Computed values

At the PBEsol+DMFT level, Ti2SiSb3 (P-4m2, tetragonal) shows a Sommerfeld coefficient γ of 5.892 mJ/(mol K²).

At the DFT (r2SCAN) level, TaNb4Zn (P4/mmm, tetragonal) shows a formation energy relative to the convex hull of 36 meV atom⁻¹, an E_coh of 5.89 eV/atom, a total DOS at the Fermi energy of 0.94 per eV per atom, a γ_bare of 13.26 mJ/(mol K²), a mass density of 9.87 g/cm3 and a formation energy E_f calculated with spin–orbit coupling (SOC) of -0.031 eV/atom.

At the DFT (r2SCAN) level, Mn4GaGeC2 (P-6m2, hexagonal) shows a formation energy relative to the convex hull of 54 meV atom⁻¹, an E_coh of 4.46 eV/atom, a total DOS at the Fermi energy of 0.27 per eV per atom, a γ_bare of 5.04 mJ/(mol K²) and a mass density of 7.09 g/cm3.

At the DFT (r2SCAN) level, LaNi12B6 (Cmc21) shows a formation energy relative to the convex hull of 0.0 meV atom⁻¹, an E_coh of 5.51 eV/atom, a total DOS at the Fermi energy of 0.43 per eV per atom, a γ_bare of 19.2 mJ/(mol K²) and a mass density of 7.81 g/cm3. Measurements on LaNi12B6 (phase not stated) find a Sommerfeld coefficient of 33.2 mJ/(mol K²).

According to DFT (r2SCAN), ScMgCoPt (F-43m, cubic) has a formation energy relative to the convex hull of 73 meV atom⁻¹, an E_coh of 4.68 eV/atom, a total DOS at the Fermi energy of 0.35 per eV per atom, a γ_bare of 3.28 mJ/(mol K²), a mass density of 8.46 g/cm3 and a formation energy E_f calculated with spin–orbit coupling (SOC) of -0.633 eV/atom.

At the DFT (r2SCAN) level, Sc2MnZn3 (P6_3/mmc, hexagonal) shows a formation energy relative to the convex hull of 6 meV atom⁻¹, an E_coh of 2.96 eV/atom, a total DOS at the Fermi energy of 0.67 per eV per atom, a γ_bare of 9.42 mJ/(mol K²) and a mass density of 5.61 g/cm3.

According to DFT (r2SCAN), VW4Cr3 (P4/mmm) has a formation energy relative to the convex hull of 132 meV atom⁻¹, an E_coh of 5.79 eV/atom, a total DOS at the Fermi energy of 0.54 per eV per atom, a γ_bare of 10.24 mJ/(mol K²), a mass density of 14.12 g/cm3 and a formation energy E_f calculated with spin–orbit coupling (SOC) of 0.090 eV/atom.

According to PBEsol+DMFT, ZrMo2CN2 (Imm2, orthorhombic) has a Sommerfeld coefficient γ of 6.888 mJ/(mol K²).

According to r²SCAN, quasi-harmonic to first order, at constant pressure, with the electrons' part, if any, Gd2CI (P6_3/mmc, hexagonal) has a heat capacity at constant pressure at 300 K (r2SCAN) of 95.6 J/(mol K).

According to DFT (r2SCAN), ScTe (scandium monotelluride) (P6_3/mmc, hexagonal) has a CV,m at 50 K of 18.2 J/(mol K), a CV,m at 100 K of 35.4 J/(mol K), a CV,m at 200 K of 45.4 J/(mol K), a CV,m at 298 K of 47.8 J/(mol K), a CV,m at 600 K of 49.4 J/(mol K) and a CV,m at 1000 K of 49.6 J/(mol K).

At the r²SCAN+U level, MoO(PO4) (Cc, monoclinic) shows a phonon entropy at 50 K of 6.3 J/(mol K), a phonon entropy at 100 K of 25.9 J/(mol K), a phonon entropy at 200 K of 71.4 J/(mol K), a phonon entropy at 298 K of 112.0 J/(mol K), a phonon entropy at 600 K of 205.1 J/(mol K) and a phonon entropy at 1000 K of 286.3 J/(mol K).

According to PBEsol+DMFT, TiAuZnAl (Pmmm) has a Sommerfeld coefficient γ of 6.072 mJ/(mol K²).

According to DFT (r2SCAN), CaAlSn2 (I4/mmm) has a formation energy relative to the convex hull of 103 meV atom⁻¹, an E_coh of 3.36 eV/atom, a total DOS at the Fermi energy of 0.30 per eV per atom, a γ_bare of 2.88 mJ/(mol K²), a mass density of 4.81 g/cm3 and a formation energy E_f calculated with spin–orbit coupling (SOC) of -0.310 eV/atom.

At the DFT (r2SCAN) level, Hf2CoRh (Fm-3m, cubic) shows a formation energy relative to the convex hull of 57 meV atom⁻¹, an E_coh of 6.34 eV/atom, a total DOS at the Fermi energy of 0.52 per eV per atom, a γ_bare of 4.88 mJ/(mol K²), a mass density of 12.9 g/cm3 and a formation energy E_f calculated with spin–orbit coupling (SOC) of -0.631 eV/atom.

According to r²SCAN+rVV10, BaHfAs2 (P6_3/mmc, hexagonal) has a formation energy relative to the convex hull of 0.0 meV atom⁻¹, an E_coh of 5.05 eV/atom, a total DOS at the Fermi energy of 0.15 per eV per atom, a γ_bare of 1.40 mJ/(mol K²), a mass density of 7.43 g/cm3 and a formation energy E_f calculated with spin–orbit coupling (SOC) of -1.295 eV/atom.

According to DFT (r2SCAN), InAl2N3 (Cmc2_1, orthorhombic) has a lowest ω_opt(Γ) (< 0 if imaginary) of 132.5 cm-1, an average linear CTE at 300 K of 3.324 ppm/K, a macroscopic Grüneisen parameter at 300 K of 0.810, an isobaric heat capacity at 300 K of 98.88 J/(mol K) and a S(298.15 K) of 81.48 J/(mol K).

According to r²SCAN with the coupling to phonons, Mo (Im-3m) has an electronic heat capacity coefficient calculated with r2SCAN, after any correction for spin-orbit interaction of 1.82 mJ/(mol K²). As measured, Mo (Im-3m) has a Sommerfeld coefficient of 1.83 mJ/(mol K²) (natural isotopic composition).

According to PBEsol+DMFT, a (001) thin film of TaRh (approximately 11 Å in thickness, {0001}-oriented in the parent hexagonal frame, cobalt in place of the outermost rhodium) has a Sommerfeld coefficient γ of 5.862 mJ/(mol K²).

According to DFT (r2SCAN), SrZrPd2Sb2 (P-3m1) has a formation energy relative to the convex hull of 8 meV atom⁻¹, an E_coh of 4.40 eV/atom, a total DOS at the Fermi energy of 0.48 per eV per atom, a γ_bare of 6.78 mJ/(mol K²), a mass density of 7.43 g/cm3 and a formation energy E_f calculated with spin–orbit coupling (SOC) of -0.934 eV/atom.

At the DFT (r2SCAN) level, Fe4Pd5 (I4/mmm, tetragonal) shows a formation energy relative to the convex hull of 43 meV atom⁻¹, an E_coh of 4.44 eV/atom, a total DOS at the Fermi energy of 0.89 per eV per atom, a γ_bare of 18.90 mJ/(mol K²) and a mass density of 10.02 g/cm3.

At the DFT (r2SCAN) level, Y2Ag3MgSe6 (C2/m) shows a formation energy relative to the convex hull of 85 meV atom⁻¹, an E_coh of 3.95 eV/atom, a total DOS at the Fermi energy of 0.33 per eV per atom, a γ_bare of 9.4 mJ/(mol K²) and a mass density of 5.84 g/cm3.

According to DFT (r2SCAN), Co2Zr3B2N3 (I4/mmm, tetragonal) has a formation energy relative to the convex hull of 72 meV atom⁻¹, an E_coh of 6.56 eV/atom, a total DOS at the Fermi energy of 0.42 per eV per atom, a γ_bare of 9.9 mJ/(mol K²) and a mass density of 7.13 g/cm3.

At the PBEsol+DMFT level, Ca2VO4 (I4/mmm, tetragonal) (at the lattice parameters of Sr2VO4) shows a Sommerfeld coefficient γ of 35.343 mJ/(mol K²).

According to PBEsol+DMFT, AlFeNi2C (P4/mmm) has a Sommerfeld coefficient γ of 13.090 mJ/(mol K²).